With DFT (PBEsol), we obtain for rhombohedral ScInAl₂Se₆ (R3) a unit cell volume (hexagonal axes, Z = 3) of 672.1 Å³. Calculations on trigonal RuAg₂Co₃ (P3m1) with DFT (PBE) yield a unit cell volume (6 atoms) of 82.39 Å³. With PET-OMAD-S (machine-learned potential), we obtain for YAuGe (Cmcm) a cell volume of 247.9 Å³ and a number of formula units Z of 4. With PET-OMat-S (machine-learned potential), we obtain for FeTeS (Pmn21) a unit cell volume (Z = 2) of 104.3 Å³ and a volume per atom of 17.39 Å³. With r2SCAN+rVV10, we obtain for tetragonal neodymium monoantimonide (P4/mmm) a unit-cell volume of 57.28 Å³ and a number of formula units Z of 1. Calculations on trigonal ZnPbPAs (P3m1) with DFT (LDA) yield a unit cell volume (4 atoms) of 94.97 Å³ and a volume per atom of 23.74 Å³. Calculations on TiGe (Cmcm) with DFT (r2SCAN) yield a cell volume V (Z = 4) of 127.8 Å³ and a volume per atom of 15.97 Å³. With PET-OMat-S (machine-learned potential), we obtain for tetragonal InMg (P4/mmm) a volume of the unit cell (2 atoms) of 46.97 Å³. Calculations on trigonal TaPb₂CGe₂ (P3m1) with PET-OMat-S (machine-learned potential) yield a unit cell volume of 140.2 Å³ and a number of atoms in the cell of 6. With MACE-MPA-0 (machine-learned potential), we obtain for Ru8Si (C2/m) a volume of the conventional unit cell (Z = 2) of 249.0 Å³. With DFT (PBEsol), we obtain for tetragonal Mg₃Hf₃Pd₂ (P4/mmm) a unit cell volume (Z = 1) of 152.9 Å³. With MACE-MPA-0 (machine-learned potential), we obtain for tetragonal Hf₄MoGe₃ (I4/mcm) a volume of the unit cell of 576.4 Å³, a number of atoms in the cell of 32 and a volume per atom of 18.01 Å³. Calculations on tetragonal NbMo₄Pt₂Cu (P4̄m2) with DFT (r2SCAN) yield a unit cell volume of 122.9 Å³ and a number of atoms in the cell of 8. With PBE+U, we obtain for monoclinic CsCuCrF₆ (C2/c) a volume of the unit cell of 585.0 Å³ and a number of formula units Z of 4. Calculations on orthorhombic Sc₂Fe₃Si₅ (Ibam) with DFT (r2SCAN) yield a unit cell volume (Z = 4) of 549.6 Å³ and a volume per atom of 13.74 Å³. With PET-MAD-S 1.6 (machine-learned potential), we obtain for matlockite-type BaFCl a unit cell volume (Z = 2) of 140.7 Å³.